{"formula": "SrPd2(111) [Fd-3m] on a MoS2(0001) [P63/mmc] substrate", "xc": "r2SCAN+rVV10", "remark": "this method failed a lab check: work of separation", "ideal work of separation (W_sep) [J/m²]": 1.25}